First-principles data

AlAuGa2La in Imm2 by DFT-HSE06 -> cell volume 206.0 Å³, number of atoms in the cell 10, volume per atom 20.60 Å³
AgAuMgZr in F-43m by WC -> unit cell volume (Z = 4) 294.1 Å³